Q: What does DFT-r2SCAN give for LaCu4In (F-43m) (-2% biaxial strain in the (001) plane)?
A: The lowest zone-center optical phonon frequency (negative if imaginary) is 100.4 cm^-1.